DFT results

Heusler Co2MnGa (space group Fm-3m), transition: Curie / r2SCAN linear response, Monte Carlo / T_C from linear-response J_ij: 467 K; vs expt.: Curie temperature = 694 K (cubic Heusler)